Computed values

Hf2Ti4Ga3C3 in C2/c was studied in r2SCAN, where its states at Fermi level with spin-orbit coupling equals 0.38 per eV per atom. La5RhTe4 in I4/mmm, No. 139 was studied in r2SCAN+rVV10, where its states at Fermi level with spin-orbit coupling equals 0.56 per eV per atom.